Within DFT-PBEsol, CaPdAl6 (P4/mmm) (-2.4% biaxial strain in the (001) plane, other dimensions held) is found to have a lowest zone-center optical phonon frequency (negative if imaginary) of 112.8 cm^-1.

Within DFT-r2SCAN, Sc2Pt9Bi (P4/mmm, No. 123) is found to have a reflectance at a wavelength of 450 nm of 62 %, a reflectance at a wavelength of 550 nm of 59 %, a reflectance at a wavelength of 633 nm of 57 % and a reflectance at a wavelength of 650 nm of 56 %.

Within TASK, FeTeSe (Pmn21) is found to have a calculated minimum direct band gap of 1.083 eV.

Within PBEsol+DMFT, Cu3Au-type MnNi3 (-1% uniaxial strain along [001]) is found to have a long-time d-shell moment in the paramagnet (maximum over sites) of 3.430 Bohr magnetons and a largest instantaneous d-shell moment m_inst of 3.613 Bohr magnetons.

Within DFT-r2SCAN, Pt9Al2Sn (P4/mmm, No. 123) is found to have an elastic stiffness constant C11 of 339 GPa, an elastic stiffness constant C12 of 191 GPa, an elastic stiffness constant C13 of 185 GPa, an elastic stiffness constant C33 of 337 GPa, an elastic stiffness constant C44 of 95.1 GPa and an elastic stiffness constant C66 of 102 GPa.

amorphous Si71P18Li11 oxide was studied in r2SCAN+rVV10 (remark: a learned potential made the glass; this method failed its lab check; its conductivities tend to be low), where its Allen–Feldman thermal conductivity κAF at T = 600 K equals 1.00 W/mK.

Within r2SCAN+rVV10, Rb2AuH (Cmcm, No. 63) is found to have a shortest Rb–H distance of 2.87 Å and a NN Au–Au separation of 2.88 Å.

Rb2TaBr4F2 (C2/m, No. 12) was studied in r2SCAN+rVV10 shifted to the HSE06 gap, where its refractive index at 589 nm in a direction 8° from the a axis equals 1.69, its refractive index nb at 589 nm equals 1.86 and its refractive index approximately perpendicular to (001) at a wavelength of 589 nm equals 1.87.